AcBaN4Np (I4mm)
functional: r2SCAN
electron DOS mass mde: 16 m0
Nc at room temperature: 1.6e+21 cm⁻³
E_CB2 − E_CB1: 0.18 eV
effective hole mass: 2.1 m0
m*_DOS,h: 5.9 m0
valence band effective density of states Nv at room temperature: 3.6e+20 cm⁻³

Ca6MgNi (R-3m)
functional: r2SCAN
nearest-neighbour bond length d(Ca–Ni): 2.68 angstrom
nearest-neighbour bond length d(Ca–Mg): 3.79 angstrom

AlAu2GaLa (P4/nmm)
functional: r2SCAN
E_f: -0.81 eV per atom

Cl6MgNiRb (C2)
functional: r²SCAN+U+rVV10
mean Bader effective charge QB of Rb: 0.89 e
mean Bader effective charge QB of Mg: 1.74 e
mean Bader effective charge QB of Ni: 1.19 e
mean Bader effective charge QB of Cl: -0.64 e

C10H6Br4Cl2CuN2 (C2/c)
functional: HSE06
theoretical electronic band gap: 2.93 eV

BiMg2Rh (P4/mmm)
functional: r2SCAN
K0: 62 GPa

Ni2Sc5 (C2/c)
functional: r2SCAN
ε″ (interband, 0.5 eV): 50
ε″ (interband, 0.75 eV): 30
ε″ (interband, 1 eV): 24
ε″ (interband, 1.25 eV): 25
ε″ (interband, 1.5 eV): 24
ε″ (interband, 2 eV): 18

barium pyrovanadate (Ba2V2O7) (P-1), at 300 K
functional: r2SCAN
a-axis lattice thermal conductivity of a single 100 nm grain: 0.95 W/(m·K)
phonon thermal conductivity in the b direction inside one 100 nm grain: 0.93 W/(m·K)
κL ∥ c (within one 100 nm grain): 1.1 W/(m·K)

niobium arsenide (NbAs) (I4_1md), -2.25% uniaxial strain along [110]
functional: r2SCAN
lattice parameter a: 3.415 angstrom
unit-cell edge length c: 11.94 angstrom
density ρ: 8.009 g/cm³
mean nearest-neighbour distance: 2.589 angstrom
minimum first-shell coordination distance d_min of As: 2.589 angstrom
maximum first-shell bond length around arsenic: 2.637 angstrom
experiment: unstrained NbAs (NbAs type, I41md): a = 3.452, c = 11.68 Å; unstrained NbAs (tetragonal, I41md): density 7.93 g/cm³

CsNpSe3Tl (P2_1/m)
functional: r²SCAN+rVV10
average Bader volume of Cs: 38.2 Å^3
average Bader volume of Tl: 32.4 Å^3
average Bader volume of Np: 20.8 Å^3
average Bader volume of Se: 35.6 Å^3

C10H8O6Zn (C2/c), (111) surface, H (out of HC2) termination above H (out of H2C2), HC (out of ZnHCO3), H, H, HO, C, ZnO3 (out of ZnHCO3), HC2 (out of H2C2), 2 C (out of HC2) and HO2, from the bulk band edges
functional: r²SCAN+rVV10
surface electron affinity (EA): 2.76 eV

AuCs5O2S (P4/mmm)
functional: PBEsol
K0: 23 GPa

C12H12CdCl2N2O2 (P-1)
functional: r²SCAN+rVV10
average frequency weighted by the N partial VDOS: 696 cm^-1
average frequency weighted by the H partial VDOS: 1699 cm^-1
average frequency weighted by the Cd partial VDOS: 101 cm^-1
average frequency weighted by the C partial VDOS: 867 cm^-1
average frequency weighted by the O partial VDOS: 556 cm^-1
average frequency weighted by the Cl partial VDOS: 161 cm^-1

zinc-blende magnesium selenide
functional: full matrix elements in PBEsol, on HSE06's bands
electron mobility μe (full matrix elements): 330 cm2/V·s
hole mobility calculated with full matrix elements: 17 cm2/V·s

HfIn2Zr (Cmmm)
functional: r2SCAN
elastic stiffness C11: 185 GPa
elastic stiffness C12: 75.8 GPa
elastic stiffness C13: 54.8 GPa
elastic stiffness C22: 156 GPa
elastic stiffness C23: 74.8 GPa
elastic stiffness C33: 184 GPa

MnO5PaRb (Cc)
functional: r²SCAN+U
theoretical electronic band gap: 0.91 eV

NbNi4B2 (Cmmm)
functional: r2SCAN
absolute value of eQV_zz/h at the boron nucleus: 0.284 MHz
highest-frequency B NQR line: 0.142 MHz

AgGaSTe (Cc), (010) surface, 12.7 Å film
functional: HSE06
surface electron affinity (EA): 3.81 eV

CdNY2 (Cmcm)
functional: r²SCAN, Reuss's bound at 300 K
Reuss bulk modulus KR at room temperature (r2SCAN): 81.7 GPa

Cu2KS4V (Ama2)
functional: r2SCAN
highest phonon frequency ω_max: 497 cm^-1
maximum longitudinal phonon frequency at the Gamma point: 497 cm^-1
phonon band center: 214 cm^-1
θD (from mean phonon frequency): 410 K
maximum phonon gap: 84 cm^-1
energy of zero-point lattice vibrations: 39.8 meV atom⁻¹

LiSrN (P42/mmc), at 600 K
functional: r2SCAN
median phonon mean free path for heat conduction: 14 nm
thermal-conductivity-weighted median phonon group velocity: 2.8 km/s
median relaxation time of heat-carrying phonons: 5.6 ps

Br4Cl2Rb2W (C2/m)
functional: r²SCAN+U+rVV10
E_hull: 24 meV atom⁻¹
density ρ: 4.51 g/cm³

Cu3InNi4 (Pmma)
functional: r2SCAN
mean Bader effective charge QB of Ni: -0.12 e
mean Bader effective charge QB of Cu: 0.00 e
mean Bader effective charge QB of In: 0.50 e

AgCrSnSe4 (Imma)
functional: r2SCAN
per-axis rms displacement of Ag atoms from equilibrium at 298 K: 0.129 angstrom
per-axis rms displacement of Cr atoms from equilibrium at 298 K: 0.090 angstrom
per-axis rms displacement of Sn atoms from equilibrium at 298 K: 0.103 angstrom
per-axis rms displacement of Se atoms from equilibrium at 298 K: 0.096 angstrom